[r2SCAN] AuAg₄Ca₅ in P4/mmm, No. 123: ρ × λ (worst axis) = 10.3 ×10⁻¹⁶ Ω m²